Computed values

According to r2SCAN meta-GGA, LuH2O2Cl (P21/m) has a cell volume of 137.9 Å³ and a number of formula units Z of 2.

At the r2SCAN meta-GGA level, ScRhZrRuTe2 (R3m) shows a cell volume (hexagonal axes, Z = 3) of 372.2 Å³ and a volume per atom of 20.68 Å³.

According to HSE06 hybrid DFT, InSn (P4/mmm) has a cell volume (2 atoms) of 54.33 Å³ and a volume per atom of 27.16 Å³.

According to r2SCAN meta-GGA, cubic SmH₂ has a cell volume (12 atoms) of 155.0 Å³.

At the r2SCAN meta-GGA level, NaHSe (Ama2) shows a cell volume (12 atoms) of 302.0 Å³.

According to r²SCAN+rVV10, Bi₇Ga₂O₁₁ (Cc) has a cell volume of 1314 Å³ and a number of formula units Z of 4.

At the r²SCAN+rVV10 level, CuSbTe (Pnma) shows a cell volume (12 atoms) of 335.4 Å³.

At the r²SCAN+D4 level, Nb₂PtTe₆ (C2/m) shows a cell volume (Z = 2) of 484.4 Å³.

According to GGA-PBEsol, MgCdHgSe3 (C2221) has a cell volume (Z = 4) of 666.3 Å³ and a volume per atom of 27.76 Å³.

According to GGA-PBEsol, Ba3V4O13 (C2/c) has a cell volume of 1328 Å³, a number of atoms in the cell of 80 and a volume per atom of 16.60 Å³.

According to HSE06 hybrid DFT, SrRu₂GeP (I4mm) has a cell volume (Z = 2) of 182.0 Å³.

At the r2SCAN meta-GGA level, NiB₈ (P1̄) shows a cell volume of 474.4 Å³ and a number of formula units Z of 7.